DFT results

compound  space group  method  result
Mg3MoO6  R3  r2SCAN+rVV10  volume of the conventional unit cell (hexagonal axes) 311.4 Å³; number of atoms in the cell 30
RbNaPb2Br6  P4/mmm  LDA  volume of the conventional unit cell 380.8 Å³; number of atoms in the cell 10
Sn₅SiC₆  Cm  PBEsol  volume of the conventional unit cell 364.4 Å³; number of formula units Z 2
MnZnPd2  Pmmm  PET-OMat-S (machine-learned potential)  volume of the conventional unit cell (4 atoms) 59.08 Å³
enargite Cu₃AsS₄  -  r2SCAN  volume of the conventional unit cell (Z = 2) 289.1 Å³
YPb₃  Pm3̄m  PET-OMAD-S (machine-learned potential)  volume of the conventional unit cell 111.2 Å³; number of formula units Z 1
Fe₄NiPd₂Au  P4/mmm  r2SCAN  volume of the conventional unit cell 107.4 Å³; number of formula units Z 1; volume per atom 13.42 Å³
NiMo₂Si₂  C2/m  r2SCAN  volume of the conventional unit cell (20 atoms) 264.7 Å³; volume per atom 13.23 Å³
BaAuP  I4̄m2  HISS  volume of the conventional unit cell 306.8 Å³; number of formula units Z 4
MgZn2O3  C222  PBE  volume of the conventional unit cell (Z = 4) 295.4 Å³
Co₆PtPd  Fm3̄m  r2SCAN  volume of the conventional unit cell (Z = 4) 391.4 Å³
InAl₂Se₃  C2/m  HSE06+D3(BJ)  volume of the conventional unit cell (Z = 4) 606.1 Å³; volume per atom 25.26 Å³
K₄Br₃F  Pm3̄m  LDA  volume of the conventional unit cell 238.0 Å³; number of formula units Z 1
K₆AgAuO₂  P6̄m2  HSE06  volume of the conventional unit cell 341.7 Å³; number of atoms in the cell 10
Cu2InGaS4  I-4  LDA  volume of the conventional unit cell (16 atoms) 304.8 Å³; volume per atom 19.05 Å³
RhCoZnAl  F4̄3m  SevenNet-l3i5 (machine-learned potential)  volume of the conventional unit cell 206.5 Å³; number of atoms in the cell 16
CdRu₁₅C₆₄O₆₄  C2/m  r2SCAN+rVV10  volume of the conventional unit cell 4441 Å³; number of formula units Z 2
ScTiInC  P6̄m2  PBE  volume of the conventional unit cell (Z = 2) 133.8 Å³; volume per atom 16.72 Å³
P2O5  Pnma  r2SCAN+rVV10  volume of the conventional unit cell (Z = 8) 697.2 Å³
HfTa₆P₄  P6̄m2  MACE-MPA-0 (machine-learned potential)  volume of the conventional unit cell 177.1 Å³; number of formula units Z 1
Hf₂VIn  P4/mmm  PBEsol  volume of the conventional unit cell 76.69 Å³; number of formula units Z 1
Ba₂TiTaO₆  P4/mmm  PET-OMat-S (machine-learned potential)  volume of the conventional unit cell (10 atoms) 137.0 Å³
Ba₄SrZn₅  P4/mmm  PET-OMAD-S (machine-learned potential)  volume of the conventional unit cell (10 atoms) 310.7 Å³
LaScSi₂O₇  C2  SCAN  volume of the conventional unit cell 279.5 Å³; number of formula units Z 2